formula & symmetry & case & theory & remark & result \\
\hline
BaPt$_2$Cu & R$\bar{3}$m & - & DFT-r2SCAN & - & bandwidth of hyperbolic dispersion 0.78 eV; average interband ε₂ between 800 and 2500 nm 13 \\
β-gallium(III) oxide & - & defect pair of a vacancy on the gallium sublattice and an aluminum atom occupying a gallium lattice site (VGa–AlGa) & DFT-HSE06 & the host may rearrange around Al_Ga–v_Ga(-2); Al_Ga–v_Ga can rearrange into a lower defect; the host may rearrange around v_Ga(-2); v_Ga can rearrange into a lower defect & E$_b$ for Al$_\text{Ga}$ (q = 0) + V$_\text{Ga}$ (q = -2) ⇌ (Al$_\text{Ga}$-V$_\text{Ga}$) (q = -2) (energy cost of separating the pair) 0.06 eV \\
YbGa$_2$Al$_2$ & I4/mmm & (001) surface plane, a half-occupied layer of Yb termination above Ga & DFT-r2SCAN & - & workfunction 3.3 eV \\
ordered PtTe$_{1.5}$Se$_{0.5}$ & C2/m & - & DFT-HSE06 & - & calculated energy gap 0.0 eV \\
Pr$_2$Te$_4$O$_{11}$ & C2/c & - & DFT-r2SCAN & - & stiffness coefficient c$_{46}$ -8.9 GPa \\
silver cobalt oxide (AgCoO$_2$) & P6$_3$/mmc & T/K = 300 & r2SCAN+U & - & median v$_g$ (heat carriers, highest-κ direction) 3.7 km/s; τ$_{median}$ of heat carriers along the axis of largest κ 18 ps \\
K$_4$(H$_2$P$_2$O$_7$)$_2$·H$_2$O & C2/c & vacancy on the oxygen sublattice (VO), 4e site (0, 0.5, 0.25) & DFT-HSE06 & further charges may be stable & (0/2+) thermodynamic transition level above the valence band edge 2.69 eV; (0/2+) thermodynamic transition level below the conduction band edge 4.42 eV \\
glassy Si$_{0.74}$Al$_{0.26}$O$_{0.99}$N$_{0.58}$ & - & - & r2SCAN+rVV10 & a learned potential made the glass & 300 K min. thermal conductivity (Cahill-Pohl) 1.4 W/m·K; Cahill–Pohl κ$_{min}$(T → ∞) 1.8 W/m·K; longitudinal sound velocity 7.87 km/s; v$_T$ 4.55 km/s \\